Within rVV10, VW4S6Se4 (space group P3m1) is found to have a volume of the unit cell (15 atoms) of 293.4 Å³.

Within r²SCAN+rVV10, CsTl2ScCl6 (space group F-43m) is found to have a volume of the unit cell of 1287 Å³ and a number of formula units Z of 4.